Simulation summary

Crystal	Symmetry	Case	Method	Result
NiPtGe	F-43m, no. 216	-	PBEsol+DMFT	electronic heat capacity coefficient 5.205 mJ/(mol K²)
Hf3BN2	Immm, no. 71	-	DFT (r2SCAN)	vibrational entropy S_vib at T = 50 K 9.0 J/(mol K); vibrational entropy S_vib at T = 100 K 36.0 J/(mol K); vibrational entropy S_vib at T = 200 K 87.6 J/(mol K); vibrational entropy S_vib at T = 298 K 129.6 J/(mol K); vibrational entropy S_vib at T = 600 K 220.2 J/(mol K); vibrational entropy S_vib at T = 1000 K 293.4 J/(mol K)
Ca2InSn	P4/mmm	-	DFT (r2SCAN)	ΔE_hull 82 meV per atom; atomization energy per atom 3.07 eV per atom; DOS at the Fermi level 0.45 per eV per atom; bare Sommerfeld coefficient 4.24 mJ/(mol K²); density 4.60 g/cm^3; DFT+SOC formation energy -0.618 eV per atom
HfNiP	P-6m2	-	PBEsol+DMFT	electronic heat capacity coefficient 4.218 mJ/(mol K²)
Sr3Pd7Ga2	R-3m	-	DFT (r2SCAN)	ΔE_hull 0.0 meV per atom; atomization energy per atom 4.05 eV per atom; DOS at the Fermi level 0.32 per eV per atom; bare Sommerfeld coefficient 9.1 mJ/(mol K²); density 8.14 g/cm^3
Ba3MgAg2	P4/mmm, no. 123	-	DFT (r2SCAN)	ΔE_hull 42 meV per atom; atomization energy per atom 2.42 eV per atom; DOS at the Fermi level 0.91 per eV per atom; bare Sommerfeld coefficient 12.90 mJ/(mol K²); density 4.95 g/cm^3
Ca2PF	Pmmn, no. 59	-	DFT (r2SCAN)	vibrational entropy S_vib at T = 50 K 5.6 J/(mol K); vibrational entropy S_vib at T = 100 K 27.6 J/(mol K); vibrational entropy S_vib at T = 200 K 74.8 J/(mol K); vibrational entropy S_vib at T = 298 K 109.2 J/(mol K); vibrational entropy S_vib at T = 600 K 175.6 J/(mol K); vibrational entropy S_vib at T = 1000 K 226.0 J/(mol K)
YVGe	P4/nmm, no. 129	(100) surface, slab thickness = 9.6 Å	PBEsol+DMFT	electronic heat capacity coefficient 15.213 mJ/(mol K²)
Pd2Ni3GeSi3	Amm2, no. 38	-	PBEsol+DMFT	electronic heat capacity coefficient 7.983 mJ/(mol K²)
Sr2TiNbO6	I4/m, no. 87	-	PET-OMAD-S (machine-learned potential)	lowest optical-branch frequency at the BZ center (negative for an imaginary mode) 49.53 cm^-1; linear CTE α_avg (300 K) 9.219 ppm/K; in-plane (⊥ c) coefficient of linear thermal expansion at 300 K 14.56 ppm/K; linear expansion coefficient α_∥c at 300 K -1.458 ppm/K; thermodynamic Grüneisen parameter γ_th at 300 K 1.736; C_p at 300 K 204.4 J/(mol K)
SrCu2PF8	P-1, no. 2	-	PBEsol+DMFT	electronic heat capacity coefficient 9.20 mJ/(mol K²)
W2Fe3P	P6_3/mmc, no. 194	(10-10) surface, slab thickness = 12.3 Å	PBEsol+DMFT	electronic heat capacity coefficient 54.354 mJ/(mol K²)